With PET-OMat-S (machine-learned potential), we obtain for Ba1 Cd1 Se4 Sn2 (C2/m, No. 12) a B0 of 24 GPa. With r2SCAN, we obtain for Ti2WP2 (P4/mbm) a B0 of 188 GPa. Calculations on H4 Mg1 Nb1 (P4/mmm, No. 123) with r2SCAN yield a B0 of 109 GPa. Calculations on ordered YGaGe₀.₅Si₀.₅ (Amm2, No. 38) with r2SCAN yield a B0 of 83 GPa. With r2SCAN, we obtain for Pd5 Zr1 (Cmmm, No. 65) a B0 of 180 GPa. With r2SCAN, we obtain for Er3Cu3Sb4 (I-43d) a B0 of 86 GPa. With r2SCAN, we obtain for Al2 Pt9 Rh1 (P4/mmm, No. 123) a B0 of 250 GPa. With r2SCAN, we obtain for ordered Ca₃Mg₀.₅Zn₀.₅ (I4/mmm, No. 139) a B0 of 22 GPa.